Computed values

BBaS4Sc (P21/m, no. 11) by DFT (r2SCAN) => quadrupole coupling size (Sc) 17.6 MHz, highest NQR line (Sc) 3.51 MHz, field gradient Vzz (B) 0.24 ×10²¹ V/m², field gradient's asymmetry (B) 0.22, quadrupole coupling size (B) 0.239 MHz, highest NQR line (B) 0.121 MHz
BaF6Mn (R-3m, no. 166) by r2SCAN+U => quadrupole coupling size (Mn) 3.12 MHz, highest NQR line (Mn) 0.935 MHz, field gradient Vzz (F) 13.6 ×10²¹ V/m², field gradient's asymmetry (F) 0.26
Hf3CoN (Cmcm) by DFT (r2SCAN) => quadrupole coupling size (N) 0.260 MHz, highest NQR line (N) 0.229 MHz
Al2InPd8 (C2/m, no. 12) by DFT (r2SCAN) => quadrupole coupling size (Al) 3.55 MHz, highest NQR line (Al) 0.945 MHz
Zr2Se2S (C2/c) by DFT (r2SCAN) => quadrupole coupling size (S) 1.96 MHz, highest NQR line (S) 0.986 MHz
La2CoMnO6 (R-3) by r2SCAN+U => quadrupole coupling size (Co) 105 MHz, highest NQR line (Co) 22.4 MHz, field gradient Vzz (Mn) 0.24 ×10²¹ V/m², field gradient's asymmetry (Mn) 0.00, quadrupole coupling size (Mn) 1.92 MHz, highest NQR line (Mn) 0.576 MHz
C2GeNiV4 (P-6m2, no. 187) by DFT (r2SCAN) => quadrupole coupling size (Ge) 90.8 MHz, highest NQR line (Ge) 15.1 MHz, field gradient Vzz (C) -0.01 ×10²¹ V/m²
Hf2La2O5Te2 (I4/mmm, no. 139) by r2SCAN+rVV10 => quadrupole coupling size (Hf) 950 MHz, highest NQR line (Hf) 204 MHz, field gradient Vzz (Te) 10.2 ×10²¹ V/m², field gradient's asymmetry (Te) 0.00
AgCu2In3La3 (P-62m, no. 189) by DFT (r2SCAN) => quadrupole coupling size (In) 131 MHz, highest NQR line (In) 21.7 MHz
Ba2Ca2OSb2 (I4/mmm, no. 139) by r2SCAN+rVV10 => quadrupole coupling size (Ca) 3.44 MHz, highest NQR line (Ca) 0.737 MHz, field gradient Vzz (Sb) 2.62 ×10²¹ V/m², field gradient's asymmetry (Sb) 0.00, quadrupole coupling size (Sb) 34.4 MHz, highest NQR line (Sb) 10.3 MHz
CrO6TaTi (P42nm, no. 102) by r2SCAN+U => quadrupole coupling size (Ti) 9.76 MHz, highest NQR line (Ti) 1.95 MHz, field gradient Vzz (Ta) -15.3 ×10²¹ V/m², field gradient's asymmetry (Ta) 0.45, quadrupole coupling size (Ta) 1176 MHz, highest NQR line (Ta) 247 MHz
BaCoSi2 (R-3m) by DFT (r2SCAN) => quadrupole coupling size (Co) 44.8 MHz, highest NQR line (Co) 9.59 MHz, field gradient Vzz (Si) 2.60 ×10²¹ V/m², field gradient's asymmetry (Si) 0.00
AlGeNi6 (P4/mmm, no. 123) by DFT (r2SCAN) => quadrupole coupling size (Ge) 1.07 MHz, highest NQR line (Ge) 0.178 MHz
NaTiO(AsO4) (P21/c) by DFT (r2SCAN) => quadrupole coupling size (Ti) 57.5 MHz, highest NQR line (Ti) 12.3 MHz, field gradient Vzz (As) -1.40 ×10²¹ V/m², field gradient's asymmetry (As) 0.39, quadrupole coupling size (As) 10.6 MHz, highest NQR line (As) 5.41 MHz
BaCoMnO5Y (Cm, no. 8) by r2SCAN+U => quadrupole coupling size (Mn) 17.2 MHz, highest NQR line (Mn) 5.16 MHz
C14H10N2O5Zn (P2/c, no. 13) by r2SCAN+rVV10 => quadrupole coupling size (Zn) 16.1 MHz, highest NQR line (Zn) 4.62 MHz
KNaBa2I6 (R3) by r2SCAN+rVV10 => quadrupole coupling size (Na) 0.075 MHz, highest NQR line (Na) 0.037 MHz
C10H18MnN2O8 (P21/c, no. 14) by r2SCAN+rVV10 => quadrupole coupling size (Mn) 17.9 MHz, highest NQR line (Mn) 5.21 MHz
AsLaNiO (P4/nmm, no. 129) by DFT (r2SCAN) => quadrupole coupling size (Ni) 4.61 MHz, highest NQR line (Ni) 2.30 MHz, field gradient Vzz (As) 1.86 ×10²¹ V/m², field gradient's asymmetry (As) 0.00, quadrupole coupling size (As) 14.0 MHz, highest NQR line (As) 6.99 MHz
AlCaCu (Pnma, no. 62) by DFT (r2SCAN) => quadrupole coupling size (Cu) 25.5 MHz, highest NQR line (Cu) 12.8 MHz, field gradient Vzz (Al) -1.18 ×10²¹ V/m², field gradient's asymmetry (Al) 0.07, quadrupole coupling size (Al) 4.18 MHz, highest NQR line (Al) 1.25 MHz
AlIn2MgSr (I-4m2, no. 119) by DFT (r2SCAN) => quadrupole coupling size (Mg) 5.14 MHz, highest NQR line (Mg) 1.54 MHz, field gradient Vzz (In) -2.00 ×10²¹ V/m², field gradient's asymmetry (In) 0.94, quadrupole coupling size (In) 37.4 MHz, highest NQR line (In) 5.76 MHz
Ba2NbO6Sr (P21/c, no. 14) by DFT (r2SCAN) => quadrupole coupling size (Sr) 17.8 MHz, highest NQR line (Sr) 2.85 MHz, field gradient Vzz (Nb) -1.83 ×10²¹ V/m², field gradient's asymmetry (Nb) 0.85, quadrupole coupling size (Nb) 14.2 MHz, highest NQR line (Nb) 2.22 MHz
Ti2Pd2Au2InAl (P-4m2) by DFT (r2SCAN) => quadrupole coupling size (In) 65.0 MHz, highest NQR line (In) 10.8 MHz, field gradient Vzz (Al) 0.85 ×10²¹ V/m², field gradient's asymmetry (Al) 0.00, quadrupole coupling size (Al) 3.03 MHz, highest NQR line (Al) 0.909 MHz
K2S5Th2 (Cmce, no. 64) by r2SCAN+rVV10 => quadrupole coupling size (Th) 508 MHz, highest NQR line (Th) 152 MHz